Simulation summary

AuSn4As2 [P-1], 119Sn Mössbauer spectrum | r²SCAN+rVV10 | mean isomer shift against CaSnO3 or SnO2 2.59 mm/s
monoclinic Mn3Ti3Sn2O16 [Cm], Sn-119 Mossbauer data | r2SCAN meta-GGA | mean isomer shift against CaSnO3 or SnO2 0.16 mm/s
Pd15AuSn4 [P4/mmm], 119Sn Mössbauer spectrum | r2SCAN meta-GGA | mean isomer shift against CaSnO3 or SnO2 1.64 mm/s
orthorhombic Sn3Sb2Te [Fddd], Sn-119 Mossbauer data | r²SCAN+rVV10 | mean isomer shift against CaSnO3 or SnO2 2.74 mm/s
monoclinic Ca2AlSn2 [C2/m], Sn-119 Mossbauer data | r2SCAN meta-GGA | mean isomer shift against CaSnO3 or SnO2 1.98 mm/s
TiNi15Sn4 [P4/mmm], 119Sn Mössbauer spectrum | r2SCAN meta-GGA | mean isomer shift against CaSnO3 or SnO2 1.40 mm/s
tetragonal Sr2Ir3PtSn4 [P-4m2], Sn-119 Mossbauer data | r2SCAN meta-GGA | mean isomer shift against CaSnO3 or SnO2 1.61 mm/s
orthorhombic Li5Ca7Sn11 [Cmcm], Sn-119 Mossbauer data | r2SCAN meta-GGA | mean isomer shift against CaSnO3 or SnO2 2.06 mm/s
tetragonal Sr2PtAu3Sn4 [P-4m2], Sn-119 Mossbauer data | r2SCAN meta-GGA | mean isomer shift against CaSnO3 or SnO2 1.96 mm/s